Computed values

- Fe2CuGe (F-43m): r2SCAN meta-GGA unit-cell volume 196.5 Å³, number of atoms in the cell 16, volume per atom 12.28 Å³
- RaFeO3 (C2/m): r2SCAN+U unit cell volume (20 atoms) 285.6 Å³
- GeSi10C (P3m1): r2SCAN meta-GGA volume of the conventional unit cell 224.8 Å³, number of formula units Z 1
- Mg2MnCoNi4N2 (I4/mmm): DFT (PBEsol) (remark: not the ground state) conventional cell volume (20 atoms) 216.5 Å³
- AuTaBr6 (R-3): HSE06 hybrid DFT cell volume (hexagonal axes) 719.4 Å³, number of atoms in the cell 24, volume per atom 29.97 Å³
- CdHgS2 (R3m): r2SCAN meta-GGA unit cell volume (hexagonal axes) 617.1 Å³, number of atoms in the cell 24
- LaY2Al3O9 (Cm): DFT (PBEsol) conventional cell volume (Z = 2) 360.1 Å³, volume per atom 12.00 Å³
- LaAgZn2 (Fm-3m): PBEsol+SOC unit cell volume (Z = 4) 317.9 Å³
- In3AlO6 (Cm): MACE-MPA-0 (machine-learned potential) unit-cell volume 250.5 Å³, number of formula units Z 2, volume per atom 12.52 Å³
- LiCuHgCl4 (I-4): r2SCAN meta-GGA unit cell volume 343.4 Å³, number of atoms in the cell 14
- mercury(II) sulfide (R3m): r2SCAN meta-GGA unit cell volume (hexagonal axes) 469.1 Å³, number of formula units Z 9
- CaPdNiP2 (F222): optB88-vdW cell volume (20 atoms) 320.1 Å³, volume per atom 16.00 Å³
- B20 CrGe (P213): DFT (PBEsol) volume of the unit cell (8 atoms) 103.8 Å³
- alpha-gallium oxide hydroxide (Pnma): r2SCAN meta-GGA volume of the unit cell 131.2 Å³, number of atoms in the cell 16
- AgGaSiS4 (I-4): HSEsol volume of the conventional unit cell (Z = 2) 300.7 Å³
- Mg3Pd2PtGa3 (P-62m): r2SCAN meta-GGA unit cell volume (Z = 1) 152.3 Å³